{"compound": "GaH2(BH4)", "space_group": "C2/c", "method": "r²SCAN+rVV10", "unit-cell volume (Z = 12) [Å³]": 936.0}
{"compound": "Ti3CuRh2", "space_group": "P4/mmm", "method": "HISS", "unit-cell volume [Å³]": 86.37, "number of formula units Z": 1, "volume per atom [Å³]": 14.39}